potassium scandium neptunium sulfide K$_2$Sc$_2$NpS$_6$ [#12]
functional: r²SCAN+rVV10
net magnetic moment: 0.00 μB/formula unit

angelellite (Fe4O3(AsO4)2) [P-1]
functional: r²SCAN+U
total spin moment per formula unit: 0.00 μB

CsPtAg intermetallic [#123]
functional: DFT (r2SCAN)
remark: the magnetic order is undecided
total magnetic moment per formula unit: 0.30 μB

zinc blende PdH
functional: DFT (PBEsol)
total spin moment per formula unit: 0.00 μB